Task: estimate the DFT-r2SCAN result for cubic antiperovskite Ca3GeO in Pm-3m (remark: without LO-TO splitting).
Answer: highest zone-center phonon frequency 347 cm⁻¹

Q: What does r²SCAN+U give for colquiriite-type LiCaNiF$_6$ (remark: without LO-TO splitting)?
A: The highest zone-center phonon frequency is 581 cm⁻¹.

Task: estimate the SevenNet-l3i5 (machine-learned potential) result for Hf4CrCN4 in I4mm (remark: without LO-TO splitting).
Answer: highest zone-center phonon frequency 616 cm⁻¹

Q: What does HISS give for intermetallic Y$_3$Pt$_2$Zn in No. 123 (remark: without LO-TO splitting)?
A: The highest zone-center phonon frequency is 205 cm⁻¹.

Task: estimate the DFT-PBEsol result for Ga$_5$AlN$_6$ (gallium aluminum nitride) in No. 156 (remark: without LO-TO splitting).
Answer: highest zone-center phonon frequency 772 cm⁻¹

Task: estimate the r²SCAN+rVV10 result for HgCdS$_2$ (mercury cadmium sulfide) in No. 160 (remark: without LO-TO splitting).
Answer: highest zone-center phonon frequency 296 cm⁻¹

Task: estimate the DFT-HSE06 result for FrRbAg2Te2 in P-3m1 (+3.38% shear strain between [11-20] and [1-100]) (remark: without LO-TO splitting).
Answer: highest zone-center phonon frequency 129 cm⁻¹

Task: estimate the PET-OMat-S (machine-learned potential) result for CrPt$_3$As$_2$ (chromium platinum arsenide) in No. 72 (remark: not the ground state; without LO-TO splitting).
Answer: highest zone-center phonon frequency 266 cm⁻¹

Q: What does DFT-r2SCAN give for BaLa2Ti3O10 in Cmcm (remark: without LO-TO splitting)?
A: The highest zone-center phonon frequency is 879 cm⁻¹.

Q: What does PET-OMat-S (machine-learned potential) give for As1 Cd2 Ge2 P3 in No. 5 (+2% [100] uniaxial strain, lateral dimensions fixed) (remark: without LO-TO splitting)?
A: The highest zone-center phonon frequency is 338 cm⁻¹.

Q: What does MACE-MPA-0 (machine-learned potential) give for Cu5 Mg1 S3 Te3 in No. 156 (remark: without LO-TO splitting)?
A: The highest zone-center phonon frequency is 348 cm⁻¹.

Q: What does r²SCAN+rVV10 give for KTl$_2$TaSe$_4$ (potassium thallium tantalum selenide) in No. 121 (remark: has imaginary modes; without LO-TO splitting)?
A: The highest zone-center phonon frequency is 274 cm⁻¹.